First-principles data

Co6Si2B [P-62m] / r²SCAN / volume of the conventional unit cell: 90.36 Å³ / number of atoms in the cell: 9
Ba2NiO3F [P4/nmm] / PBE+U / cell volume V: 222.9 Å³ / number of atoms in the cell: 14
CsNiPuS3 [Cmcm] / r2SCAN+rVV10 / conventional cell volume: 613.2 Å³ / number of atoms in the cell: 24
lithium hydride (LiH) [F-43m] / r²SCAN / cell volume V (Z = 4): 79.60 Å³
Ga6AlP4As3 [R3m] / GFN1-xTB (tight binding) / unit cell volume (hexagonal axes): 960.2 Å³ / number of atoms in the cell: 42
V2FeW [P4/mmm] / HISS / unit-cell volume (Z = 1): 51.98 Å³ / volume per atom: 12.99 Å³
LaAu3 [P63/mmc] / HSEsol / conventional cell volume: 174.5 Å³ / number of atoms in the cell: 8
MgLaIrGe2 [I-4m2] / SevenNet-0 (machine-learned potential) / volume of the unit cell: 200.2 Å³ / number of atoms in the cell: 10
La2Co2PbSi [P4mm] / HSE / unit-cell volume (Z = 1): 143.6 Å³ / volume per atom: 23.93 Å³
CaIrSb [F-43m] / r²SCAN / volume of the conventional unit cell: 277.9 Å³ / number of formula units Z: 4
SmLa2O4Cl [P4/mmm] / HSE12s / unit-cell volume: 149.9 Å³ / number of formula units Z: 1 / volume per atom: 18.74 Å³
Cs2AgTaSe4 [Fddd] / GGA-PBEsol / unit cell volume: 2186 Å³ / number of formula units Z: 8
MnAl2Ge [Cmcm] / GGA-PBEsol / unit cell volume (Z = 4): 230.8 Å³
LaCu3Mo6As2S6 [R-3] / r²SCAN / volume of the conventional unit cell (hexagonal axes, Z = 3): 921.2 Å³
KEr2CuS4 [Cmcm] / r²SCAN / conventional cell volume (Z = 4): 708.5 Å³ / volume per atom: 22.14 Å³
Al4C2Ge [R3m] / r²SCAN / volume of the conventional unit cell (hexagonal axes): 301.0 Å³ / number of atoms in the cell: 21
RbAg2SbS4 [P3221] / r2SCAN+rVV10 / volume of the conventional unit cell (Z = 3): 629.8 Å³
Pt3Ag5 [Cmmm] / HSE / unit cell volume (Z = 2): 264.5 Å³ / volume per atom: 16.53 Å³
ordered VSe1.5S0.5 [Pm] / r2SCAN+rVV10 / cell volume V (6 atoms): 117.9 Å³
Ni2SiGe [Pmc21] / GGA-PBE / unit cell volume: 103.8 Å³ / number of formula units Z: 2
potassium difluorodioxoiodate (KIO2F2) [Pca21] / PBE0 / unit cell volume (Z = 4): 439.0 Å³
Ba2BiO2(AsO4) [Amm2] / HSE / unit cell volume: 352.8 Å³ / number of formula units Z: 2 / volume per atom: 17.64 Å³
CrVSbTe3 [Pmn21] / r2SCAN+rVV10 / volume of the unit cell: 307.7 Å³ / number of formula units Z: 2
GeSi3O8 [P3] / rigid-ion Morse (force field) / volume of the unit cell (12 atoms): 211.4 Å³
Mo2SSe3 [P-3m1] / optB88-vdW / volume of the unit cell: 249.8 Å³ / number of formula units Z: 2 / volume per atom: 20.81 Å³
Mn5Os3 [Cmmm] / r²SCAN / volume of the unit cell (Z = 2): 215.4 Å³
SrCaSn2Te4 [P2/m] / r²SCAN / cell volume: 273.7 Å³ / number of formula units Z: 1
LiPtAl2 [Fm-3m] / r²SCAN / volume of the conventional unit cell: 221.1 Å³ / number of formula units Z: 4 / volume per atom: 13.82 Å³
LaMo3N5 [Cmcm] / r²SCAN / cell volume V (Z = 4): 412.2 Å³
Tl2WBr6 [I4/m] / r2SCAN+rVV10 / unit cell volume: 542.7 Å³ / number of formula units Z: 2
AgCd2GaSe4 [Cm] / r2SCAN+rVV10 / conventional cell volume: 423.0 Å³ / number of formula units Z: 2 / volume per atom: 26.44 Å³
H2TeO3 [P1] / GGA-PBEsol / unit cell volume: 131.8 Å³ / number of atoms in the cell: 12 / volume per atom: 10.98 Å³